Computed values

compound & space group & functional & result \\
\hline
AsGa$_3$P$_2$ & Pmn2$_1$, #31 & DFT-r2SCAN & volume of the conventional unit cell (Z = 2) 252.4 Å³ \\
Be$_3$Cd$_4$S$_6$Se & R3m, #160 & DFT-PBEsol & conventional cell volume (hexagonal axes, 42 atoms) 858.8 Å³ \\
Cl$_4$Zr & P2/c, #13 & HSE06+D3 & cell volume 268.6 Å³; number of formula units Z 2 \\
AgMo & R$\bar{3}$m, #166 & DFT-PBEsol & volume of the unit cell (hexagonal axes, 6 atoms) 94.91 Å³ \\
BPt$_2$ & P6$_3$/mmc, #194 & PET-OMat-S (machine-learned potential) & volume of the conventional unit cell (6 atoms) 78.13 Å³ \\
Hf$_4$Nb$_4$NiPd$_3$ & I4mm, #107 & DFT-PBEsol & conventional cell volume 415.7 Å³; number of formula units Z 2 \\
Mo3Nb3Pt2 & R32 & DFT-PBEsol & cell volume V (hexagonal axes, 24 atoms) 385.7 Å³; volume per atom 16.07 Å³ \\
GeNa$_2$S$_4$Sr & R3c, #161 & revTPSS & volume of the conventional unit cell (hexagonal axes, Z = 18) 3394 Å³ \\